Simulation summary

[PBEsol+D3(BJ)-ATM] Al3BN3P in P3m1, No. 156: lowest optical phonon at the zone centre (negative if imaginary) = 133.3 cm⁻¹
[r2SCAN+D3(BJ)] AgAuN4Te2 in P-1, +1.5% uniaxial strain along [010] (remark: doubtful: the cell isn't fully relaxed): lowest optical phonon at the zone centre (negative if imaginary) = 38.95 cm⁻¹
[HSE06+D3(BJ)] beta-SeO2, -1.6% biaxial strain in the (001) plane: lowest optical phonon at the zone centre (negative if imaginary) = 49.13 cm⁻¹
[optB88-vdW] 1T-SiTe2, -1% uniaxial strain along [11-20]: lowest optical phonon at the zone centre (negative if imaginary) = 84.51 cm⁻¹